Simulation summary

* D022-Al₃Mg (No. 139): r²SCAN modulus of rigidity 40.4 GPa, E-modulus 103 GPa, Poisson's ratio ν 0.27, density ρ 2.52 g cm⁻³, bulk modulus under hydrostatic loading 74.1 GPa, A_U 0.13
* LaGe₅(001) (No. 71), top layer half a layer of LaGe, then 2 Ge: r²SCAN specific surface energy 0.7 J m⁻²
* NiMnScSi₂ (No. 119): r²SCAN DOS at E_F 0.46 per eV per atom
* ThFe5 (P6/mmm), (21-31) surface: r²SCAN specific surface energy 2.1 J m⁻²
* Cu₂Mg₂Ba (No. 12): r²SCAN V/N 25 A^3/atom
* MnSc₂C₃ (No. 55): r²SCAN V/N 11 A^3/atom
* SnOF₂ (No. 29): r2SCAN+rVV10 and r2SCAN main Raman peak position 198 1/cm, percent area of the most intense Raman band 36, Raman scattering efficiency of the most intense mode 120 ×10⁻⁹ per cm per sr, total Raman efficiency S_tot 330 ×10⁻⁹ per cm per sr, average electronic contribution to the dielectric constant 2.95
* Ba2SeF2 (I4/mmm): r2SCAN+rVV10 effective mass of electrons 0.92 m₀
* TaSr₃NaO₆(112̄0) (No. 167), top layer 2 Sr, then 2 O, from the bulk band edges: HSE surface ionisation energy 4.6 eV
* Zn₆ZrHf₂ (No. 191): r²SCAN density of states at the Fermi level with spin-orbit coupling 0.61 per eV per atom, atomisation energy per atom including spin-orbit effects 3.24 eV/atom
* Ga3AlP3Sb (Pmm2), neutral P interstitial, 32-atom cell, from the pure elements: HSE (remark: doubtful: it includes the strain energy of another functional's geometry) energy of formation 3.4 eV
* PuCs₂O₃ (No. 36): r2SCAN+U 2p-projected electron count per O site in the occupied bands 4.9, centre of gravity of the occupied O 2p states with respect to the top of the valence band -2.08 eV
* tri-alpha-PbO2-type Ta₂ZnO₆(130): r²SCAN specific surface energy 1.2 J m⁻²
* IrFeTi₆ (No. 139): r²SCAN ΔH_f -0.3 eV/atom
* Hg₃CsBr₇ (No. 12): r2SCAN+rVV10 splitting of the top two valence bands 0.04 eV
* Zr3IBr7 (P3m1): r2SCAN+rVV10 modulus of rigidity 11.8 GPa, E-modulus 29.5 GPa, Poisson's ratio ν 0.25, density ρ 4.81 g cm⁻³, bulk modulus under hydrostatic loading 15.9 GPa, A_U 5.5
* In₃IrBa (No. 107): r²SCAN average partial charge on barium by Bader partitioning 1.27 e, average partial charge on iridium by Bader partitioning -1.35 e, average partial charge on indium by Bader partitioning 0.03 e
* P63mc BeO(10-10) on Pmc21 AlInN2(110) [wurtzite (10-10)]: r2SCAN+rVV10 with HSE06 band edges ΔE_v (BeO relative to AlInN₂) -2.72 eV, ΔE_c (BeO relative to AlInN₂) 4.36 eV
* Mg₂Y₃C (No. 65): r²SCAN imaginary dielectric function ε_2 (interband only) at 3 eV 9.5, imaginary dielectric function ε_2 (interband only) at 5 eV 4.2
* FeSnPb (Ima2): v2-sregTM near-Fermi-level density of states (DOS, window half-width ≈ 0.2 eV) 0.496 states/eV per atom, spin polarisation in the vicinity of the Fermi level -1.12 %, largest atomic spin magnetic moment 2.156 μB
* gallium-germanium-tellurium-selenium glass (10 at.% Ga, 32 at.% Ge, 20.3 at.% Te and 37.7 at.% Se): a learned potential density ρ 4.845 g cm⁻³, number density of atoms 33.974 atoms/nm³, average CN 2.962
* NiB (No. 141): r²SCAN K_0 275 GPa
* Nb3Cr3N (Fd-3m), dilute Cu solute: r²SCAN (remark: it replaces Cr) solution energy E_sol at solute saturation 0.25 eV, solute-induced volume change -0.1 Å³ per solute atom
* MgAl₂O₄ (100) (Fd3̄m)/Ba₃In₂O₆ (001) (I4/mmm): r2SCAN+rVV10 closest atomic contact across the interface 1.76 angstrom